As1 N1 Nb3 [Pm-3m]
functional: PBEsol+DMFT
Sommerfeld constant: 3.945 mJ/(mol K²)

Li1 Ni1 Te2 [R-3m]
functional: PBEsol+DMFT
Sommerfeld constant: 8.948 mJ/(mol K²)

Hf2MnIr [Fm-3m]
functional: PBEsol+DMFT
Sommerfeld constant: 2.148 mJ/(mol K²)

Ni1 Sn3 Sr1 [I4mm]
functional: PBEsol+DMFT
Sommerfeld constant: 4.265 mJ/(mol K²)

Sc3Ru3Ge2Si [P-62m], (10-10) surface, 6.0 Å film
functional: PBEsol+DMFT
Sommerfeld constant: 18.153 mJ/(mol K²)

Ga6 Mo1 Nb1 [P4/mmm], on the lattice of NbMoAl6
functional: PBEsol+DMFT
Sommerfeld constant: 17.408 mJ/(mol K²)

Nb4Mn3Fe [Pmmm]
functional: PBEsol+DMFT
Sommerfeld constant: 21.160 mJ/(mol K²)

NiCuSn4 [P4/mmm]
functional: PBEsol+DMFT
Sommerfeld constant: 4.740 mJ/(mol K²)

Ag1 In2 Ni1 [Imm2]
functional: PBEsol+DMFT
Sommerfeld constant: 4.952 mJ/(mol K²)

Ca2 Hf1 Mo1 O6 [Fm-3m]
functional: PBEsol+DMFT
Sommerfeld constant: 37.15 mJ/(mol K²)

VNi4Ga [P-1]
functional: PBEsol+DMFT
Sommerfeld constant: 13.668 mJ/(mol K²)

Cu1 Rh1 Zr4 [P4/mmm]
functional: PBEsol+DMFT
Sommerfeld constant: 8.994 mJ/(mol K²)

As2 Cr1 [C2/m]
functional: PBEsol+DMFT
Sommerfeld constant: 4.638 mJ/(mol K²)

Ag1 Bi2 In2 Pd1 [F222]
functional: PBEsol+DMFT
Sommerfeld constant: 5.766 mJ/(mol K²)

P2 V1 [C2/m], -0.8% uniaxial strain along [001]
functional: PBEsol+DMFT
Sommerfeld constant: 0.942 mJ/(mol K²)

γ′-Ni3Al [Pm-3m]
functional: PBEsol+DMFT
Sommerfeld constant: 20.024 mJ/(mol K²)
lab value: Sommerfeld coefficient 10.74 ×10⁻⁴ k_B/K per atom for Ni3Al (Cu3Au type, zero field, fit with T^2 ln T spin-fluctuation term, heat capacity)

Hf2 Mg2 Pd1 [I4/mmm]
functional: PBEsol+DMFT
Sommerfeld constant: 12.010 mJ/(mol K²)

O1 V1, (11-20)-oriented film, about 9 Å thick
functional: PBEsol+DMFT
Sommerfeld constant: 8.664 mJ/(mol K²)

Ga1 Ir1 Ru1 V1 [F-43m]
functional: PBEsol+DMFT
Sommerfeld constant: 20.524 mJ/(mol K²)

Ni8SbP2 [C2/m]
functional: PBEsol+DMFT
Sommerfeld constant: 16.15 mJ/(mol K²)

Au2 Co1 Nb1 [P4/mmm]
functional: PBEsol+DMFT
Sommerfeld constant: 26.432 mJ/(mol K²)

Co3Ni5 [P2/m]
functional: PBEsol+DMFT
Sommerfeld constant: 184.96 mJ/(mol K²)

B19 TiAu martensite
functional: PBEsol+DMFT
Sommerfeld constant: 14.790 mJ/(mol K²)

Mn6 N1 [P-31m]
functional: PBEsol+DMFT
Sommerfeld constant: 28.651 mJ/(mol K²)